We ran HSE06 with spin-orbit coupling where it matters, at 300 K on monoclinic sodium indium sulfide Na<sub>3</sub>InS<sub>3</sub> in C2/c, #15 and found that its hole density-of-states effective mass (HSE06) is 2.22 mₑ.